r2SCAN run on La₂RhGe₂ [C2/m] finished: Re(ε) at 633 nm = 2.6, dielectric loss factor ε″ at 633 nm wavelength = 16
r2SCAN run on SrRh6Sn6 [Immm] finished: Re(ε) at 633 nm = 1.7, dielectric loss factor ε″ at 633 nm wavelength = 17
r2SCAN run on Hf₁₀Sn₇ [P-31m] finished: Re(ε) at 633 nm = 3.6, dielectric loss factor ε″ at 633 nm wavelength = 18
r2SCAN run on Y₃Ag₂Ge₄ [C2/m] finished: Re(ε) at 633 nm = 4.8, dielectric loss factor ε″ at 633 nm wavelength = 21
r2SCAN run on RuAl₁₄ [P4₂/mnm] finished: Re(ε) at 633 nm = -38, dielectric loss factor ε″ at 633 nm wavelength = 39
r2SCAN run on LuAu₃ [Pmmn] finished: Re(ε) at 633 nm = -9.2, dielectric loss factor ε″ at 633 nm wavelength = 16
r2SCAN run on CuZnS₂ [P-4m2] finished: Re(ε) at 633 nm = -0.09, dielectric loss factor ε″ at 633 nm wavelength = 1.0
r2SCAN run on Zr₂GaN [R3m] finished: Re(ε) at 633 nm = 4.1, dielectric loss factor ε″ at 633 nm wavelength = 20
r2SCAN run on La2Pd3Ga [Fmmm] finished: Re(ε) at 633 nm = -2.2, dielectric loss factor ε″ at 633 nm wavelength = 11
r2SCAN run on Ti₆Pt₇Ga₁₆ [Fm-3m] finished: Re(ε) at 633 nm = 4.9, dielectric loss factor ε″ at 633 nm wavelength = 30
r2SCAN run on Y₂ScSnC [P4/mmm] finished: Re(ε) at 633 nm = 7.1, dielectric loss factor ε″ at 633 nm wavelength = 16
r2SCAN run on HfMoGa [Imma] finished: Re(ε) at 633 nm = -0.03, dielectric loss factor ε″ at 633 nm wavelength = 25
r2SCAN run on HfTaNb₆ [Amm2] finished: Re(ε) at 633 nm = -6.6, dielectric loss factor ε″ at 633 nm wavelength = 13
r2SCAN run on Sr₂Au₆ZnSi [R-3m] finished: Re(ε) at 633 nm = -9.0, dielectric loss factor ε″ at 633 nm wavelength = 15
r2SCAN run on ScVB3 [Cmcm] finished: Re(ε) at 633 nm = 5.5, dielectric loss factor ε″ at 633 nm wavelength = 19
r2SCAN run on SrAuSn [P-6m2] finished: Re(ε) at 633 nm = 3.3, dielectric loss factor ε″ at 633 nm wavelength = 21